MACE-MPA-0 (machine-learned potential) run on NiV2O6 (C2/m) finished: shear modulus (Hill average) = 36.60 GPa, Young's modulus (Hill average) = 90.13 GPa, Poisson's ratio (Hill average) = 0.231, longitudinal speed of sound in a polycrystal = 5.466 km/s, transverse speed of sound in a polycrystal = 3.232 km/s, elastic Debye temperature = 447.6 K
r2SCAN+D3(BJ) run on Hf2SSe3 (C2/m) finished: lowest optical phonon at the zone centre (negative if imaginary) = 41.75 cm⁻¹
r2SCAN with HSE06 band edges run on MgZnO₂ (magnesium zinc oxide) (Pmc2₁), Zn vacancy defect (remark: further charges may be stable) finished: zero phonon line (electron capture at charge -1) = 1.53 eV, relaxation energy (electron capture at charge -1) = 0.88 eV, mean phonon energy (electron capture at charge -1) = 56 meV, lower bound on the Huang Rhys factor (electron capture at charge -1) = 15.8, classical barrier to nonradiative capture (electron capture at charge -1) = 0.12 eV, emission peak if radiative (electron capture at charge -1) = 0.65 eV
r2SCAN+rVV10 run on KCdBr₂F (P2₁/m) finished: nearest neighbours (Cd–F) = 2.15 Å, nearest neighbours (K–F) = 2.52 Å, nearest neighbours (Cd–Br) = 2.76 Å
r2SCAN+rVV10 run on K₃Sr₂US₆ (potassium strontium uranium sulfide) (C2/m) finished: net moment = 0.08 μB/atom
r2SCAN+rVV10 run on monolayer α-In₂Se₃ (tetrahedral In down)/Ag (111) interface finished: unrelaxed work of separation = 0.555 J/m², spacing = 2.72 Å, work function of the contact = 4.36 eV, change of vacuum level on adding the sheet = 1.16 eV
DFT (r2SCAN) run on intermetallic MgIr₂Sn₂ (Pmmn) finished: states at Fermi level with spin-orbit coupling = 0.39 per eV per atom
rVV10 run on VSe₂H (R3m) finished: volume = 15.6 Å³/atom
MS-PBEl run on intermetallic TaMo₃ (P2/m) finished: density of states within about 0.2 eV of the Fermi level = 0.439 states/eV per atom, mean Fermi velocity = 7.387 10⁵ m/s
r2SCAN+D3(BJ) run on CdAlSbSe (R3m), on the lattice of CdAlSbS finished: computed band gap = 1.08 eV
r2SCAN+SOC run on L12 CrPd₃ (remark: not the ground state) finished: density of states within about 0.2 eV of the Fermi level = 1.399 states/eV per atom, largest spin moment on one atom = 3.459 μB, largest orbital moment on one atom, in size = 0.039 μB
r2SCAN+rVV10 run on Ge₃ZnO₄ (Pm) finished: mean electron mass = 0.44 m_e
r2SCAN+rVV10 with HSE06 band edges run on AgGaSiSe₄ (I4̄), Ga antisite on the Ag site (remark: further charges may be stable) finished: unpaired electrons (charge +2) = 0.00, unpaired electrons (charge +1) = 1, unpaired electrons (charge 0) = 0.00
DFT (PBEsol) run on intermetallic BaRhGa (P4/nmm) finished: energy of formation = -0.57 eV/atom
DFT (r2SCAN) run on spinel MgCo₂O₄, temperature: 300 finished: lattice thermal conductivity in its best direction at 300 K by the Boltzmann equation in r2SCAN = 64.16 W/(m K), mean lattice thermal conductivity with one isotope of each element at 300 K by the Boltzmann equation in r2SCAN = 64.92 W/(m K), share of the heat-carrying phonons' scattering that is by four-phonon collisions at 300 K by the Boltzmann equation in r2SCAN = 2.2 %, free path beyond which half of the heat is carried at 300 K by the Boltzmann equation in r2SCAN = 196.5 nm, lattice thermal conductivity along a at 300 K by the Boltzmann equation in r2SCAN = 64.16 W/(m K), lattice thermal conductivity along b at 300 K by the Boltzmann equation in r2SCAN = 64.16 W/(m K)
r2SCAN + spin-orbit coupling run on LiInS2 (Pna21), electrons finished: Seebeck coefficient at 300 K (doping 1e+18 per cm³) = -355 μV/K, Seebeck coefficient at 300 K (doping 1e+19 per cm³) = -171 μV/K, Seebeck coefficient at 300 K (doping 1e+20 per cm³) = -50 μV/K